{"compound": "InGaAl2O6", "space_group": "#146", "method": "MACE-MPA-0 (machine-learned potential)", "unit cell volume (hexagonal axes, 30 atoms) [Å³]": 301.5}
{"compound": "Mg2STe", "space_group": "#166", "method": "PET-OMAD-S (machine-learned potential)", "unit cell volume (hexagonal axes) [Å³]": 512.5, "number of formula units Z": 6}
{"compound": "Sc4Al3N7", "space_group": "#160", "method": "MACE-MPA-0 (machine-learned potential)", "unit cell volume (hexagonal axes, Z = 3) [Å³]": 429.8}
{"compound": "ScRhTe", "space_group": "F-43m", "method": "HSE06", "unit cell volume (Z = 4) [Å³]": 244.7}
{"compound": "Ca3SO6", "space_group": "#148", "method": "r2SCAN", "unit cell volume (hexagonal axes, 30 atoms) [Å³]": 336.3, "volume per atom [Å³]": 11.21}
{"compound": "Cr2SiO4", "space_group": "#70", "method": "r²SCAN+U+rVV10", "unit cell volume (Z = 8) [Å³]": 605.9}
{"compound": "InGa3Al2P6", "space_group": "#115", "method": "PET-OMAD-S (machine-learned potential)", "unit cell volume [Å³]": 252.7, "number of formula units Z": 1}
{"compound": "MgAgSn", "space_group": "#216", "method": "r²SCAN+SOC", "unit cell volume (12 atoms) [Å³]": 271.6}
{"compound": "C5FeSe5", "space_group": "#15", "method": "r²SCAN+rVV10", "unit cell volume (44 atoms) [Å³]": 1081}
{"compound": "As2O3", "space_group": "P-1", "method": "LDA", "unit cell volume (Z = 4) [Å³]": 320.4}
{"compound": "CsVO(SO4)2", "space_group": "#14", "method": "r2SCAN", "unit cell volume [Å³]": 820.0, "number of atoms in the cell": 52}
{"compound": "PNO", "space_group": "I212121", "method": "r2SCAN", "unit cell volume [Å³]": 149.1, "number of formula units Z": 4, "volume per atom [Å³]": 12.42}
{"compound": "Mo3InSe3", "space_group": "#176", "method": "PET-OMat-S (machine-learned potential)", "unit cell volume (14 atoms) [Å³]": 321.5, "volume per atom [Å³]": 22.96}
{"compound": "MnCuP", "space_group": "#62", "method": "PBE", "unit cell volume [Å³]": 152.4, "number of formula units Z": 4}
{"compound": "DyCu5Ga7", "space_group": "#44", "method": "r2SCAN", "unit cell volume [Å³]": 381.9, "number of formula units Z": 2}
{"compound": "MgSiP2", "space_group": "#156", "method": "MACE-MPA-0 (machine-learned potential)", "unit cell volume [Å³]": 85.50, "number of formula units Z": 1}
{"compound": "rock-salt CsI", "method": "PBEsol", "unit cell volume (Z = 4) [Å³]": 444.5}
{"compound": "MgZnTe2", "space_group": "#160", "method": "r2SCAN", "unit cell volume (hexagonal axes) [Å³]": 373.1, "number of atoms in the cell": 12, "volume per atom [Å³]": 31.09}
{"compound": "MgSnPSb", "space_group": "I212121", "method": "PET-OMat-S (machine-learned potential)", "unit cell volume (16 atoms) [Å³]": 482.7}
{"compound": "Nb3CAs", "space_group": "#63", "method": "PBEsol", "unit cell volume [Å³]": 289.4, "number of atoms in the cell": 20}
{"compound": "NiPd5InSn", "space_group": "#38", "method": "MACE-MPA-0 (machine-learned potential)", "unit cell volume [Å³]": 256.4, "number of formula units Z": 2}
{"compound": "Cs2PtCl3F3", "space_group": "#160", "method": "r²SCAN+rVV10", "unit cell volume (hexagonal axes, Z = 3) [Å³]": 695.2, "volume per atom [Å³]": 25.75}
{"compound": "LaPdSn", "space_group": "P-6m2", "method": "PBEsol", "unit cell volume (3 atoms) [Å³]": 72.59}
{"compound": "TbVO4", "space_group": "I41/amd", "method": "r2SCAN", "unit cell volume [Å³]": 323.6, "number of atoms in the cell": 24}